orthorhombic SrLi2H4 (Cmmm, orthorhombic)
functional: DFT-r2SCAN
magnetic moment per formula unit: 0.00 μB

monoclinic Ba7SrW16O72Te8 (Cm, monoclinic)
functional: DFT-r2SCAN
total spin moment: 0.00 μB/formula unit

rhombohedral Fe2BiAlO6 (R3, rhombohedral)
functional: DFT-PBE
magnetic moment: 0.00 μB per formula unit

Heusler SnVFe2
functional: BLYP
remark: in its own antiferromagnetic order
magnetic moment: 0.00 μB per formula unit

cubic Ni2Lu2O7 (Fd-3m, cubic)
functional: r²SCAN+U
magnetic moment: 0.00 μB per formula unit

Mn3Si2Te6 (P-31c)
functional: DFT-PBEsol
remark: not the ground state
net magnetic moment: 12.95 μB/formula unit

CsBi2ClF6 (P-3m1)
functional: r²SCAN+rVV10
net magnetic moment: 0.00 μB/formula unit

cubic Ir2Sc2Ba3O12 (Pn-3m, cubic)
functional: DFT-r2SCAN
magnetic moment: 0.00 μB/formula unit